hafnium tungsten oxide (HfW3O8) (space group #156), temperature: 300, grain: 50, mass of: Hf, mass: 47.9
functional: Boltzmann equation in r2SCAN+U, with Hf's mass set to 47.9
orientation-averaged lattice thermal conductivity κ_lat with boundary scattering in 50 nm grains and a modified mass for one element (r²SCAN+U, BTE, T = 300 K): 6.43 W/(m K)